Simulation summary

r²SCAN+rVV10 gives Cs4TeS (space group I-4m2, no. 119) a unit-cell volume of 868.3 Å³, a number of formula units Z of 2 and a volume per atom of 72.36 Å³.

PET-MAD-S 1.6+D3(BJ) (machine-learned potential) predicts that Zn3HgSe2Te2 (space group Pmm2, no. 25) has a cell volume of 213.5 Å³, a number of formula units Z of 1 and a volume per atom of 26.68 Å³.

r²SCAN gives EuCdGeS4 (space group Ama2) a cell volume of 670.9 Å³ and a number of formula units Z of 4.

r²SCAN gives BiLi2AsF12 (space group P-1, no. 2) a unit cell volume (Z = 1) of 200.5 Å³.

PBEsol gives Ga2Zn2Hf (space group Cmcm, no. 63) a conventional cell volume of 315.4 Å³, a number of formula units Z of 4 and a volume per atom of 15.77 Å³.

PET-OMat-S (machine-learned potential) predicts that AgCo4Nb (space group F-43m, no. 216) has a unit cell volume (Z = 4) of 307.1 Å³.

PBEsol gives PdHfSi (space group Pnma, no. 62) a conventional cell volume (Z = 4) of 188.8 Å³.

LDA predicts that NbPbSr2O6 (space group P4/mmm, no. 123) has a unit cell volume (10 atoms) of 145.5 Å³.

PET-OMat-S+D3(BJ) (machine-learned potential) predicts that HfSSe (space group R3m, no. 160) has a conventional cell volume (hexagonal axes) of 203.3 Å³, a number of formula units Z of 3 and a volume per atom of 22.58 Å³.

r²SCAN gives CeNa3F7 (space group Cm, no. 8) a unit-cell volume of 327.8 Å³, a number of atoms in the cell of 22 and a volume per atom of 14.90 Å³.

PBEsol gives Pt2S2SeTe (space group Pm) a conventional cell volume of 115.8 Å³ and a number of formula units Z of 1.

AM05 predicts that CuCoLa2Mg (space group P4/mmm, no. 123) has a volume of the unit cell of 124.7 Å³ and a number of atoms in the cell of 5.